Computed values

spin-polarised G0W0 from HSE06 (with r2SCAN+U's spin-orbit coupling added) gives Sr2CuTeO6 [I4/m] a splitting of the conduction edge between the spins by G0W0 from HSE06 with spin-orbit coupling of 0.00 eV, a band gap by G0W0 from HSE06 with spin-orbit coupling of 4.64 eV and a margin from the conduction edge up to the lowest empty d level by G0W0 from HSE06 with spin-orbit coupling of 0.00 eV. spin-polarised G0W0 from HSE06 (with r2SCAN+U's spin-orbit coupling added) gives Y5Mo2O12 [C2] a splitting of the conduction edge between the spins by G0W0 from HSE06 with spin-orbit coupling of 0.15 eV, a band gap by G0W0 from HSE06 with spin-orbit coupling of 1.89 eV and a margin from the conduction edge up to the lowest empty d level by G0W0 from HSE06 with spin-orbit coupling of 0.00 eV.